Calculated properties

NbMn4In in F-43m / r2SCAN / ε_2^inter(0.5 eV) 95 / ε_2^inter(0.75 eV) 57 / ε_2^inter(1 eV) 45 / ε_2^inter(1.25 eV) 37 / ε_2^inter(1.5 eV) 37 / ε_2^inter(2 eV) 30
Y2NiCu2 in C2/m / r2SCAN / ε_2^inter(3 eV) 9.8 / ε_2^inter(5 eV) 5.5
La2MgAg4Ga3 in P-4m2 / r2SCAN / ε_2^inter(3 eV) 9.0 / ε_2^inter(5 eV) 6.5
BaLa5 in P4/mmm / r2SCAN / ε_2^inter(0.5 eV) 96 / ε_2^inter(0.75 eV) 73 / ε_2^inter(1 eV) 57 / ε_2^inter(1.25 eV) 37 / ε_2^inter(1.5 eV) 27 / ε_2^inter(2 eV) 18
La4GeS3 in R-3m / r2SCAN+rVV10 / ε_2^inter(0.5 eV) 30 / ε_2^inter(0.75 eV) 33 / ε_2^inter(1 eV) 13 / ε_2^inter(1.25 eV) 8.7 / ε_2^inter(1.5 eV) 5.3 / ε_2^inter(2 eV) 5.2
ZrPd7Ge2 in I4/mmm / r2SCAN / ε_2^inter(0.5 eV) 21 / ε_2^inter(0.75 eV) 21 / ε_2^inter(1 eV) 15 / ε_2^inter(1.25 eV) 19 / ε_2^inter(1.5 eV) 25 / ε_2^inter(2 eV) 36
YCuZn4 in Pmma / r2SCAN / ε_2^inter(3 eV) 16 / ε_2^inter(5 eV) 6.0
Ce2NiB10 in Pbam / r2SCAN / ε_2^inter(3 eV) 12 / ε_2^inter(5 eV) 7.2
Cu3Au3Al2 in Pmmm / r2SCAN / ε_2^inter(3 eV) 9.8 / ε_2^inter(5 eV) 5.4
Ti4Mo3Ga in Pmmm / r2SCAN / ε_2^inter(3 eV) 18 / ε_2^inter(5 eV) 12
BaLaGa in P4/nmm / r2SCAN / ε_2^inter(3 eV) 7.4 / ε_2^inter(5 eV) 4.0
ErAgSn in P63mc / r2SCAN / ε_2^inter(0.5 eV) 4.3 / ε_2^inter(0.75 eV) 3.8 / ε_2^inter(1 eV) 20 / ε_2^inter(1.25 eV) 15 / ε_2^inter(1.5 eV) 13 / ε_2^inter(2 eV) 33
SrSc2Ni3 in P4/mmm / r2SCAN / ε_2^inter(0.5 eV) 45 / ε_2^inter(0.75 eV) 33 / ε_2^inter(1 eV) 26 / ε_2^inter(1.25 eV) 23 / ε_2^inter(1.5 eV) 13 / ε_2^inter(2 eV) 9.7
Y2IrZn in Fm-3m / r2SCAN / ε_2^inter(3 eV) 12 / ε_2^inter(5 eV) 14
ScMg3Cu8 in R3m / r2SCAN / ε_2^inter(3 eV) 9.0 / ε_2^inter(5 eV) 4.9
Y2Au8Ga in Immm / r2SCAN / ε_2^inter(0.5 eV) 52 / ε_2^inter(0.75 eV) 41 / ε_2^inter(1 eV) 41 / ε_2^inter(1.25 eV) 38 / ε_2^inter(1.5 eV) 26 / ε_2^inter(2 eV) 18
ScRh2Ga in P4/mmm / r2SCAN / ε_2^inter(0.5 eV) 20 / ε_2^inter(0.75 eV) 41 / ε_2^inter(1 eV) 44 / ε_2^inter(1.25 eV) 39 / ε_2^inter(1.5 eV) 25 / ε_2^inter(2 eV) 20
Y3MgRh2 in P4/mmm / r2SCAN / ε_2^inter(0.5 eV) 69 / ε_2^inter(0.75 eV) 41 / ε_2^inter(1 eV) 23 / ε_2^inter(1.25 eV) 16 / ε_2^inter(1.5 eV) 14 / ε_2^inter(2 eV) 9.2
Pr2Zn5Pb in Cmcm / r2SCAN / ε_2^inter(0.5 eV) 64 / ε_2^inter(0.75 eV) 43 / ε_2^inter(1 eV) 34 / ε_2^inter(1.25 eV) 30 / ε_2^inter(1.5 eV) 27 / ε_2^inter(2 eV) 18
Mg5Rh4Pt in P4/mmm / r2SCAN / ε_2^inter(3 eV) 8.0 / ε_2^inter(5 eV) 5.8
Mn2AsTe2 in R-3m / r2SCAN+rVV10 / ε_2^inter(0.5 eV) 67 / ε_2^inter(0.75 eV) 37 / ε_2^inter(1 eV) 29 / ε_2^inter(1.25 eV) 22 / ε_2^inter(1.5 eV) 19 / ε_2^inter(2 eV) 13
NbW6Mo in Cmmm / r2SCAN / ε_2^inter(0.5 eV) 22 / ε_2^inter(0.75 eV) 22 / ε_2^inter(1 eV) 25 / ε_2^inter(1.25 eV) 31 / ε_2^inter(1.5 eV) 31 / ε_2^inter(2 eV) 25
La2TiIr4Ga3 in P-4m2 / r2SCAN / ε_2^inter(0.5 eV) 54 / ε_2^inter(0.75 eV) 43 / ε_2^inter(1 eV) 22 / ε_2^inter(1.25 eV) 31 / ε_2^inter(1.5 eV) 26 / ε_2^inter(2 eV) 18
SrMnAs2 in P4/nmm / r2SCAN / ε_2^inter(0.5 eV) 27 / ε_2^inter(0.75 eV) 11 / ε_2^inter(1 eV) 4.8 / ε_2^inter(1.25 eV) 4.3 / ε_2^inter(1.5 eV) 3.9 / ε_2^inter(2 eV) 5.4